Compound; Symmetry; Case; Method; Remark; Result
monoclinic Ba2MnO3; C2/c, #15; S-for-O substitution (site 2 of 4), sublattice concentration 1/12; MGGAC; not the ground state; "total magnetic moment per cell 20 μ_B; largest single-site spin moment (m_max) 4.398 μ_B"
geikielite (MgTiO3); R-3; Bi substituting for Mg, 1 in 8; GGA-PBEsol; -; "total magnetic moment per cell 1 μ_B; largest single-site spin moment (m_max) 0.269 μ_B"
Sr3CaS4; P4/mmm; N substituting for S (next to 6 Sr), 1 in 16; r²SCAN; -; "total magnetic moment per cell 1 μ_B; largest single-site spin moment (m_max) 0.871 μ_B"
hexagonal LaH3O3; -; neutral interstitial Li, calculated in a cell of 28 atoms; r²SCAN; -; "total magnetic moment per cell 1 μ_B; largest single-site spin moment (m_max) 0.028 μ_B"
rhombohedral gallium(II) sulfide; R-3m, #166; vanadium-for-Ga substitution, sublattice concentration 1/14; LDA; -; "total magnetic moment per cell 2 μ_B; largest single-site spin moment (m_max) 1.704 μ_B"
PbBi3Fe3TiO12; P1; neutral Pb-on-Bi antisite (site 2 of 3), 40-atom cell; r²SCAN; not the ground state; "total magnetic moment per cell 29 μ_B; largest single-site spin moment (m_max) 3.832 μ_B"
orthorhombic SnSi7Ge8; Pmm2, #25; neutral Si vacancy (site 1 of 5), calculated in a cell of 32 atoms; mBJ; doubtful; "total magnetic moment per cell 0.222 μ_B; largest single-site spin moment (m_max) 0.048 μ_B"
Sr2AlO3H; I4mm; neutral Al vacancy, 35-atom cell; GGA-PBEsol; -; "total magnetic moment per cell 2.955 μ_B; largest single-site spin moment (m_max) 0.325 μ_B"
orthorhombic RbBaBr3; Pmmn, #59; Sr-for-Rb substitution, sublattice concentration 1/6; GGA-PBEsol; -; "total magnetic moment per cell 1 μ_B; largest single-site spin moment (m_max) 0.052 μ_B"
orthorhombic LaPS; Pnma, #62; Si-for-P substitution, 12.5% Si doping; LDA; doubtful; "total magnetic moment per cell 0.250 μ_B; largest single-site spin moment (m_max) 0.032 μ_B"
tetragonal Rb3ZnH5; I4/mcm, #140; Cu-for-Zn substitution, sublattice concentration 1/4; SOGGA; -; "total magnetic moment per cell 1.002 μ_B; largest single-site spin moment (m_max) 0.350 μ_B"
Ta3WO6; R3; V substituting for Ta (site 3 of 3), 1 in 12; r²SCAN; doubtful; "total magnetic moment per cell 0.741 μ_B; largest single-site spin moment (m_max) 2.102 μ_B"
La2PbCl2; P-3m1; neutral Cl-on-Pb antisite, 30-atom cell; r2SCAN+rVV10; doubtful: the moment doesn't fit the electron count, so bands are partly filled on this k-mesh; "total magnetic moment per cell 1.17 μ_B; largest single-site spin moment (m_max) 0.088 μ_B"
trigonal CsScCdBr6; P312, #149; neutral Br vacancy, calculated in a cell of 27 atoms; r²SCAN; -; "total magnetic moment per cell 1 μ_B; largest single-site spin moment (m_max) 0.308 μ_B"
trigonal InGa6AlN8; P3m1, #156; neutral N vacancy (site 7 of 8), calculated in a cell of 48 atoms; B1WC; doubtful: the k-mesh, or the interpolation on it, may be too coarse; "total magnetic moment per cell 0.500 μ_B; largest single-site spin moment (m_max) 0.060 μ_B"
monoclinic AlAsSe3; C2/m, #12; neutral Al vacancy, calculated in a cell of 30 atoms; LDA; doubtful; "total magnetic moment per cell 0.002 μ_B; largest single-site spin moment (m_max) 0.000 μ_B"
orthorhombic Ga5AlP6; Pmm2, #25; neutral Al antisite on the P site (site 2 of 4), calculated in a cell of 24 atoms; SCAN+rVV10; doubtful: the moment doesn't fit the electron count, so bands are partly filled on this k-mesh; "total magnetic moment per cell 0.778 μ_B; largest single-site spin moment (m_max) 0.065 μ_B"
tetragonal Nb2Co2GaBi; I-42d, #122; neutral Nb vacancy, calculated in a cell of 24 atoms; GGA-PBEsol; doubtful: the moment doesn't fit the electron count, so bands are partly filled on this k-mesh; "total magnetic moment per cell 0.877 μ_B; largest single-site spin moment (m_max) 0.231 μ_B"
orthorhombic Mn3B2O6; Pnnm, #58; As-for-O substitution (site 2 of 2), sublattice concentration 1/24; r²SCAN; "not the ground state; doubtful: the cell isn't fully relaxed"; "total magnetic moment per cell 59 μ_B; largest single-site spin moment (m_max) 4.439 μ_B"
monoclinic HfZrGe2O8; Pm, #6; Ga-for-Ge substitution (site 2 of 2), sublattice concentration 1/8; PBE0; doubtful; "total magnetic moment per cell 0.500 μ_B; largest single-site spin moment (m_max) 0.080 μ_B"
inverse spinel cobalt orthotitanate; Imma, #74; neutral Ti antisite on the Co site (4-fold site), calculated in a cell of 28 atoms; TASK; "not the ground state; doubtful: the moment doesn't fit the electron count, so bands are partly filled on this k-mesh"; "total magnetic moment per cell 20 μ_B; largest single-site spin moment (m_max) 2.635 μ_B"
cubic MnZnCr4S8; F-43m, #216; neutral S vacancy (next to 3 Cr and 1 Zn), calculated in a cell of 28 atoms; GGA-PBEsol; -; "total magnetic moment per cell 14 μ_B; largest single-site spin moment (m_max) 3.787 μ_B"
cubic UPdCu4; F-43m, #216; neutral U vacancy, calculated in a cell of 24 atoms; PBEsol+SOC; doubtful: the moment doesn't fit the electron count, so bands are partly filled on this k-mesh; "total magnetic moment per cell 3.568 μ_B; largest single-site spin moment (m_max) 1.107 μ_B; magnitude of the largest atomic orbital magnetic moment 2.038 μ_B"
Bi2Se2ClI; P3m1; Te substituting for I, 1 in 4; LDA (VWN); doubtful: the moment doesn't fit the electron count, so bands are partly filled on this k-mesh; "total magnetic moment per cell 0.685 μ_B; largest single-site spin moment (m_max) 0.162 μ_B"